When GdLiP4O12 [C2/c] (T = 300 K) is calculated with r2SCAN, the upper cut-off frequency enclosing 50% of the integrated spectral thermal conductivity κ(ω) for 100 nm grains is 62 cm^-1 and the upper cut-off frequency enclosing 90% of the integrated spectral thermal conductivity κ(ω) for 100 nm grains is 328 cm^-1.

When monoclinic CuF2 [P21/c] (at 300 K) is calculated with r2SCAN, the upper cut-off frequency enclosing 50% of the integrated spectral thermal conductivity κ(ω) for 100 nm grains is 92 cm^-1 and the upper cut-off frequency enclosing 90% of the integrated spectral thermal conductivity κ(ω) for 100 nm grains is 299 cm^-1.

When BiCsO2 [C2/c] (T = 300 K) is calculated with r2SCAN, the upper cut-off frequency enclosing 50% of the integrated spectral thermal conductivity κ(ω) for 100 nm grains is 36 cm^-1 and the upper cut-off frequency enclosing 90% of the integrated spectral thermal conductivity κ(ω) for 100 nm grains is 321 cm^-1.

When AlAg2F5 [Immm] (T = 300 K) is calculated with r2SCAN, the upper cut-off frequency enclosing 50% of the integrated spectral thermal conductivity κ(ω) for 100 nm grains is 83 cm^-1 and the upper cut-off frequency enclosing 90% of the integrated spectral thermal conductivity κ(ω) for 100 nm grains is 470 cm^-1.

We ran r2SCAN+U on Ba4FeRuO8 [Cmmm] (at 600 K) and found that its upper cut-off frequency enclosing 50% of the integrated spectral thermal conductivity κ(ω) for 100 nm grains is 61 cm^-1 and its upper cut-off frequency enclosing 90% of the integrated spectral thermal conductivity κ(ω) for 100 nm grains is 248 cm^-1.

When RhAlF6 [R-3] (T = 600 K) is calculated with r2SCAN, the upper cut-off frequency enclosing 50% of the integrated spectral thermal conductivity κ(ω) for 100 nm grains is 97 cm^-1 and the upper cut-off frequency enclosing 90% of the integrated spectral thermal conductivity κ(ω) for 100 nm grains is 304 cm^-1.

When Pd2NiAgO6 [C2/m] (T = 300 K) is calculated with r2SCAN+U, the upper cut-off frequency enclosing 50% of the integrated spectral thermal conductivity κ(ω) for 100 nm grains is 142 cm^-1 and the upper cut-off frequency enclosing 90% of the integrated spectral thermal conductivity κ(ω) for 100 nm grains is 277 cm^-1.

When WMgO4 [P2/c] (T = 300 K) is calculated with r2SCAN, the upper cut-off frequency enclosing 50% of the integrated spectral thermal conductivity κ(ω) for 100 nm grains is 81 cm^-1 and the upper cut-off frequency enclosing 90% of the integrated spectral thermal conductivity κ(ω) for 100 nm grains is 306 cm^-1.